First-principles data

We ran TPSS on Br6CrCs2 in Fm-3m (remark: other calculations of this phase find no net moment) and found that its net magnetic moment is 2.38 μB/formula unit. We ran DFT-r2SCAN on F6HfKLi in P4/nmm and found that its magnetic moment is 0.00 μB/formula unit. When F3H3HgO in P2_1/m is calculated with r2SCAN+rVV10, the magnetic moment per formula unit is 0.00 μB. When Ca4GeMn4Sn3 in I4mm is calculated with DFT-r2SCAN (remark: not the ground state), the magnetic moment is 17.53 μB per formula unit. When ErNaO2 in I4_1/amd is calculated with DFT-HSE06 (remark: another spin order may be lower), the total magnetic moment per formula unit is 3.0 μB. We ran LAK on Co2MnNi in P4/mmm (remark: another spin order may be lower) and found that its total magnetic moment is 7.63 μB/formula unit. We ran PBE+U on CuCoAsO4 in Cmcm and found that its magnetic moment is 0.00 μB per formula unit. When Li2V8Au3H7 in I-4m2 is calculated with DFT-r2SCAN, the net moment per formula unit is 0.00 μB. We ran DFT-r2SCAN on F48Ir7Mg8V in R-3 (remark: the magnetic order is undecided) and found that its magnetic moment is 4.00 μB/formula unit. We ran DFT-r2SCAN on Co3Fe3Mn2 in Pmmm and found that its net moment m per formula unit is 19.8 μB. We ran PBE+U on Co2EuFe4Ge6 in Cmcm (remark: another spin order may be lower) and found that its total magnetic moment is 0.95 μB per formula unit. We ran DFT-HSE06 on Ca2MoO5 in C2 and found that its M_tot is 0.00 μB per formula unit.